{"compound": "Pb₅(PO₄)₂(P₂O₇)", "space_group": "R-3m, #166", "method": "r2SCANh", "unit cell volume (hexagonal axes, Z = 3) [Å³]": 1025}
{"compound": "Ge₄Si₃C", "space_group": "P3m1, #156", "method": "GFN1-xTB (tight binding)", "unit cell volume [Å³]": 166.3, "number of atoms in the cell": 8}
{"compound": "Ag₂CuInS₄", "space_group": "Aem2, #39", "method": "PBEsol", "unit cell volume [Å³]": 682.0, "number of atoms in the cell": 32}
{"compound": "SrPd₆Al₁₂", "space_group": "R-3m, #166", "method": "r2SCAN", "unit cell volume (hexagonal axes, Z = 3) [Å³]": 978.7}
{"compound": "niobium(III) nitride", "space_group": "I4₁md, #109", "method": "PET-OMat-S (machine-learned potential)", "unit cell volume (Z = 4) [Å³]": 88.97, "volume per atom [Å³]": 11.12}
{"compound": "VSi", "space_group": "Fm-3m, #225", "method": "MS2", "unit cell volume [Å³]": 114.6, "number of atoms in the cell": 8}
{"compound": "tetramanganese nitride", "space_group": "Pm-3m, #221", "method": "LDA", "unit-cell volume [Å³]": 48.28, "number of formula units Z": 1}
{"compound": "Sr3Al2P4", "space_group": "Pnnm", "method": "r2SCAN+rVV10", "unit cell volume (Z = 2) [Å³]": 450.2}
{"compound": "Hf4GaPC2", "space_group": "P-6m2", "method": "HSE06", "conventional cell volume [Å³]": 125.9, "number of formula units Z": 1}
{"compound": "Hg₃Zn₃OTe₅", "space_group": "P3m1, #156", "method": "PBEsol", "cell volume [Å³]": 341.2, "number of formula units Z": 1}
{"compound": "Au₂Zn₂Sb", "space_group": "I4/mmm, #139", "method": "PBEsol", "volume of the conventional unit cell [Å³]": 183.1, "number of atoms in the cell": 10}
{"compound": "Nb₁₅Mn₁₆Be", "space_group": "Fm-3m, #225", "method": "r2SCAN", "conventional cell volume [Å³]": 1787, "number of atoms in the cell": 128, "volume per atom [Å³]": 13.96}
{"compound": "TaAsSe", "space_group": "Pbcm, #57", "method": "TM", "volume of the unit cell [Å³]": 226.9, "number of atoms in the cell": 12, "volume per atom [Å³]": 18.91}
{"compound": "MgPt", "space_group": "Pm-3m", "method": "EAM (force field)", "conventional cell volume [Å³]": 35.39, "number of atoms in the cell": 2, "volume per atom [Å³]": 17.69}
{"compound": "HfZrNi", "space_group": "Cm, #8", "method": "r2SCAN", "unit cell volume (12 atoms) [Å³]": 221.6}
{"compound": "Si₅C", "space_group": "I-4m2, #119", "method": "MEAM (force field)", "cell volume (12 atoms) [Å³]": 201.2}